Simulation summary

Crystal & Symmetry & Functional & Largest sphere-integrated spin magnetisation [Bohr magnetons] \\
\hline
tetragonal Ba$_{2}$PuS$_{6}$ & P4$_{2}$/nmc, no. 137 & r2SCAN+rVV10 & 3.98 \\
tetragonal Hf$_{4}$Fe$_{3}$Ru & P4/mmm, no. 123 & r²SCAN & 1.16 \\
monoclinic FeGa$_{2}$GeO$_{6}$ & C2/c, no. 15 & r2SCAN+U & 3.45 \\
tetragonal Mg$_{14}$ZnVO$_{16}$ & P4/mmm, no. 123 & r2SCAN+U & 2.19 \\